Simulation summary

With DFT-r2SCAN, we obtain for Mg4PdIn2 (Cmmm) a volume of the unit cell of 297.8 Å³ and a number of atoms in the cell of 14. Calculations on In3P2Bi (I-4m2) with DFT-r2SCAN yield a volume of the unit cell of 354.2 Å³ and a number of atoms in the cell of 12.